First-principles data

| Crystal | Symmetry | Theory | Remark | Magnetic moment per formula unit [μB] |
|---|---|---|---|---|
| Fe5Co2Pt3 | P4/mmm, tetragonal | DFT (PBE) | another spin order may be lower | 18.87 |
| InAlP2 | Pmc2_1, orthorhombic | HSEsol | - | 0.00 |
| CaCu3Si2Ge2O12 | C2/m | DFT-LDA | another spin order may be lower | 3.0 |
| Cs2W3O9(TeO3) | P63 | r2SCAN+rVV10 | - | 0.00 |
| FeB | Pnma | DFT (PBEsol) | - | 1.11 |
| Fe2B | I4/mcm, tetragonal | DFT (PBEsol) | - | 3.27 |
| TaMoReS6 | P1 | r2SCAN+rVV10 | - | 0.00 |
| NaFeS2 | Pbca | DFT (r2SCAN) | - | 0.00 |
| Zr4AlSi | I422, tetragonal | DFT (r2SCAN) | - | 0.00 |
| SrPd4Sb2 | P4_2/mnm, tetragonal | DFT (r2SCAN) | - | 0.00 |
| Rb2CaSiO4 | I-4 | hybrid DFT (HSE06) | - | 0.00 |
| B2 MnNi | Pm-3m, cubic | DFT (PBEsol) | - | 4.31 |
| Fe3Ge | Fm-3m, cubic | HISS | doubtful: the run may have ended in a false, metastable or unconverged electronic or spin state | 8.93 |
| YCl3 | P6_3/mmc, hexagonal | r2SCAN+rVV10 | - | 0.00 |
| metamunirite (NaVO3) | - | r2SCAN+rVV10 | - | 0.00 |
| YBiMgSiO6 | Pc, monoclinic | DFT (r2SCAN) | - | 0.00 |
| InGaSbAs | P3m1, trigonal | r2SCAN+rVV10 | - | 0.00 |
| Y2ZnO4 | Fd-3m, cubic | r2SCANh | - | 0.00 |
| YFeGe2 | P2_1/m, monoclinic | DFT (r2SCAN) | - | 0.00 |
| K2TiF6 | P-3m1 | hybrid DFT (HSE06) | - | 0.00 |
| Zn3Te | P4/mmm, tetragonal | r2SCAN+rVV10 | - | 0.00 |
| EuCuAs | I41md | BEEF-vdW | - | 7.00 |
| BrF5 | Cmc21 | HSE06+D3 | - | 0.00 |
| Mn2NiCd | P4/mmm | DFT (PBE) | another spin order may be lower | 8.22 |